DFT results

With r²SCAN, we obtain for PdPtZnIn (No. 216) a wavelength (dip in reflectance) of 410 nm and a reflectance (dip in reflectance) of 29 %.
Calculations on holes in fluoro-tremolite Ca₂Mg₅Si₈O₂₂F₂ with HSE06 with spin–orbit coupling yield a highest power factor over relaxation time (300 K) of 7.4 ×10¹⁰ W/(m K² s), a highest power factor over relaxation time (600 K) of 9.1 ×10¹⁰ W/(m K² s) and a highest power factor over relaxation time (900 K) of 9.7 ×10¹⁰ W/(m K² s).
Calculations on SrPtCu (No. 74) with r²SCAN yield a quadrupole coupling size (Cu) of 29.7 MHz and a highest NQR line (Cu) of 16.3 MHz.
With r²SCAN, we obtain for BaCa₄Au₅ (No. 123) a permittivity at 633 nm (ε1) of -4.0 and a permittivity at 633 nm (ε2) of 4.0.